Calculated properties

Valence-band holes in CaNbO4 (space group P-1) was studied in r2SCAN + SOC (remark: The holes are so heavy that they may hop rather than move in bands, which the calculation assumes), where its thermopower S with 1e+18 carriers/cm³ at 300 K equals 770 μV/K, its thermopower S with 1e+19 carriers/cm³ at 300 K equals 571 μV/K, its thermopower S with 1e+20 carriers/cm³ at 300 K equals 373 μV/K and its thermopower S with 1e+21 carriers/cm³ at 300 K equals 172 μV/K.

Within r2SCAN+U+rVV10, FeCl2F2 (space group Cmmm) is found to have an occupation n_3d per Fe atom of 5.6, an occupied Fe 3d band center relative to the valence band maximum of -6.36 eV, an occupation n_3p per Cl atom of 5.2, an occupied Cl 3p band center relative to the valence band maximum of -1.56 eV, an occupation n_2p per F atom of 5.6 and an occupied F 2p band center relative to the valence band maximum of -4.09 eV.

zinc(II) oxide (temperature: 300) was studied in r²SCAN, where its lattice thermal conductivity along the most conductive direction at 300 K (BTE, r2SCAN) equals 53.16 W/m-K, its mean κ_lat at 300 K with no phonon–isotope scattering (r2SCAN phonon BTE) equals 53.21 W/m-K, its τ_4ph⁻¹/τ_tot⁻¹ for heat-carrying modes (r2SCAN-BTE, T = 300 K) equals 14.5 %, its r2SCAN BTE mean free path Λ50 at 50% thermal conductivity accumulation at 300 K equals 118.0 nm, its lattice thermal conductivity κa at 300 K from r2SCAN BTE calculations equals 45.47 W/m-K and its lattice thermal conductivity along the b axis at 300 K (BTE, r2SCAN) equals 45.47 W/m-K. Measurements on it find a thermal conductivity of 60 W/(m K) (wurtzite, in the basal plane).

Within r2SCAN + SOC, electrons in the conduction band of Ba3CrN3 (space group P6_3/m) (remark: The undoped crystal's own electrons and holes change the coefficient by 10 μV/K or more up to 10²⁰ per cm³ at 300 K, up to 10²¹ at 600 K and up to 10²¹ at 900 K, and the second set's often at heavier doping and lower temperature too. Those values hang on the overlap, and on giving electrons and holes the same relaxation time. r2SCAN can close a real gap. HSE06 gives these bands no gap) is found to have a (PF/τ)_max (300 K) of 0.64 ×10¹⁰ W/(m K² s), a (PF/τ)_max (600 K) of 1.4 ×10¹⁰ W/(m K² s) and a (PF/τ)_max (900 K) of 2.5 ×10¹⁰ W/(m K² s).